First-principles data

AgZn2Al6 (space group C2/c) by r2SCAN meta-GGA => interband ε2 (0.5 eV) 277, interband ε2 (0.75 eV) 158, interband ε2 (1 eV) 106, interband ε2 (1.25 eV) 75, interband ε2 (1.5 eV) 50, interband ε2 (2 eV) 23
CaCu2O3 (space group Pmmn), at 600 K by r2SCAN meta-GGA => median speed (heat carriers along the worst direction) 1.6 km/s, median lifetime (heat carriers along the worst direction) 4.8 ps
samarium metaborate (SmB3O6) (space group C2/c) by r2SCAN meta-GGA => nearest neighbours (B–O) 1.33 Å, nearest neighbours (Sm–O) 2.35 Å
Na2CrHf2Te6 (space group C2/m) by r²SCAN+rVV10 => magnetisation 0.14 T, spin polarisation at Fermi level 22 %
Ba2Rh (space group P63mc) by HSE12 => lowest optical phonon at the zone centre (negative if imaginary) 10.67 cm⁻¹
rock salt scandium bismuthide (110) (space group Fm-3m), terminated by ScBi over ScBi by r²SCAN+rVV10 => outer atoms move out from slab middle (Sc) -0.24 Å, outer atoms move out from slab middle (Bi) 0.24 Å
AlTi4N3 MAX phase by r2SCAN meta-GGA => reflectance (450 nm) 53 %, reflectance (550 nm) 65 %, reflectance (633 nm) 66 %, reflectance (650 nm) 65 %
monoclinic zirconium dioxide (space group P21/c), pair made of a substitutional Y impurity at the Zr site and a substitutional Al impurity at the Zr site by HSE06 hybrid DFT (remark: the host may rearrange around Al_Zr–Y_Zr(0)) => transition level above valence band (0/-2) 1.53 eV, transition level below conduction band (0/-2) 3.68 eV